compound, space group, method, total magnetic moment per formula unit [μB]
cubic TcBaO3, Pm-3m, r²SCAN, 0.00